TaS (space group Cm) was studied in HSE12s, where its unit cell volume equals 128.9 Å³ and its number of formula units Z equals 4. PtAu2ZrO5 (space group P-1) was studied in DFT (r2SCAN), where its unit-cell volume equals 911.5 Å³ and its number of atoms in the cell equals 72.